| compound | space group | method | lowest optical phonon at the zone centre (negative if imaginary) [cm⁻¹] |
|---|---|---|---|
| C1 N1 Si2 Ti4 | P-3m1, #164 | HSE06 | 125.3 |